Computed values

| formula | symmetry | method | result |
|---|---|---|---|
| La3Pt2Al4 | C2/m | r2SCAN | distance to the convex hull 60 meV/atom; atomisation energy per atom 5.04 eV per atom; total density of states (TDOS) at E_F 0.75 per eV per atom; unenhanced Sommerfeld coefficient γ 16.02 mJ/(mol K²); ρ_calc 7.12 g/cm³; E_form (SOC) -0.868 eV per atom |
| tetragonal Fe2Rh5Cu | I4/mmm | r2SCAN | distance to the convex hull 75 meV/atom; atomisation energy per atom 5.12 eV per atom; total density of states (TDOS) at E_F 0.65 per eV per atom; unenhanced Sommerfeld coefficient γ 12.24 mJ/(mol K²); ρ_calc 10.75 g/cm³ |
| BaCu2Ga3 | Cmcm | r2SCAN | distance to the convex hull 0.0 meV/atom; atomisation energy per atom 3.42 eV per atom; total density of states (TDOS) at E_F 0.22 per eV per atom; unenhanced Sommerfeld coefficient γ 3.06 mJ/(mol K²); ρ_calc 7.03 g/cm³ |
| monoclinic TiCu9 | C2/m | r2SCAN | distance to the convex hull 24 meV/atom; atomisation energy per atom 3.99 eV per atom; total density of states (TDOS) at E_F 0.43 per eV per atom; unenhanced Sommerfeld coefficient γ 10.2 mJ/(mol K²); ρ_calc 8.63 g/cm³ |
| cubic FeCoNiGa | F-43m | r2SCAN | distance to the convex hull 54 meV/atom; atomisation energy per atom 4.48 eV per atom; total density of states (TDOS) at E_F 0.45 per eV per atom; unenhanced Sommerfeld coefficient γ 4.24 mJ/(mol K²); ρ_calc 8.60 g/cm³ |
| hexagonal Zr4SnAsN2 | P-6m2 | r2SCAN | distance to the convex hull 102 meV/atom; atomisation energy per atom 6.18 eV per atom; total density of states (TDOS) at E_F 0.32 per eV per atom; unenhanced Sommerfeld coefficient γ 6.00 mJ/(mol K²); ρ_calc 7.32 g/cm³; E_form (SOC) -1.368 eV per atom |
| Mg4NiPt3 | I4/mmm | r2SCAN | distance to the convex hull 42 meV/atom; atomisation energy per atom 4.27 eV per atom; total density of states (TDOS) at E_F 0.35 per eV per atom; unenhanced Sommerfeld coefficient γ 6.64 mJ/(mol K²); ρ_calc 10.22 g/cm³; E_form (SOC) -0.669 eV per atom |
| monoclinic Ra5HO4 | C2/m | r2SCAN | distance to the convex hull 60 meV/atom; atomisation energy per atom 4.14 eV per atom; total density of states (TDOS) at E_F 0.26 per eV per atom; unenhanced Sommerfeld coefficient γ 6.2 mJ/(mol K²); ρ_calc 8.38 g/cm³; E_form (SOC) -2.045 eV per atom |
| hexagonal Hf4AuAlN2 | P-6m2 | r2SCAN | distance to the convex hull 72 meV/atom; atomisation energy per atom 6.44 eV per atom; total density of states (TDOS) at E_F 0.31 per eV per atom; unenhanced Sommerfeld coefficient γ 5.84 mJ/(mol K²); ρ_calc 12.73 g/cm³; E_form (SOC) -1.190 eV per atom |
| tetragonal ordered Hf0.5Zr1.5Ni | P4mm | r2SCAN | distance to the convex hull 72 meV/atom; atomisation energy per atom 5.70 eV per atom; total density of states (TDOS) at E_F 0.72 per eV per atom; unenhanced Sommerfeld coefficient γ 5.13 mJ/(mol K²); ρ_calc 8.60 g/cm³; cohesive energy including spin-orbit coupling 5.57 eV per atom |
| tetragonal BaPt4Sn2 | I4/mcm | r2SCAN | distance to the convex hull 90 meV/atom; atomisation energy per atom 5.10 eV per atom; total density of states (TDOS) at E_F 0.43 per eV per atom; unenhanced Sommerfeld coefficient γ 7.14 mJ/(mol K²); ρ_calc 12.96 g/cm³; E_form (SOC) -0.587 eV per atom |
| KAg2MoCl8 | P-1 | r2SCAN+U+rVV10 | distance to the convex hull 55 meV/atom; total density of states (TDOS) at E_F 0.11 per eV per atom; unenhanced Sommerfeld coefficient γ 3.0 mJ/(mol K²); ρ_calc 3.58 g/cm³ |
| monoclinic Rb3Np3SnSe8 | P2/m | r2SCAN+rVV10 | distance to the convex hull 25 meV/atom; atomisation energy per atom 4.33 eV per atom; total density of states (TDOS) at E_F 0.19 per eV per atom; unenhanced Sommerfeld coefficient γ 6.8 mJ/(mol K²); ρ_calc 5.76 g/cm³; E_form (SOC) -1.477 eV per atom |
| rhombohedral La2MnPt6B | R-3m | r2SCAN | distance to the convex hull 70 meV/atom; atomisation energy per atom 6.06 eV per atom; total density of states (TDOS) at E_F 0.36 per eV per atom; unenhanced Sommerfeld coefficient γ 8.4 mJ/(mol K²); ρ_calc 13.48 g/cm³; E_form (SOC) -0.890 eV per atom |
| monoclinic Hf5C4O | C2/m | r2SCAN | distance to the convex hull 15 meV/atom; atomisation energy per atom 7.98 eV per atom; total density of states (TDOS) at E_F 0.22 per eV per atom; unenhanced Sommerfeld coefficient γ 5.1 mJ/(mol K²); ρ_calc 12.83 g/cm³; E_form (SOC) -1.464 eV per atom |
| tetragonal TiV2Si2 | P4/mbm | r2SCAN | distance to the convex hull 76 meV/atom; atomisation energy per atom 5.32 eV per atom; total density of states (TDOS) at E_F 0.35 per eV per atom; unenhanced Sommerfeld coefficient γ 4.10 mJ/(mol K²); ρ_calc 5.05 g/cm³ |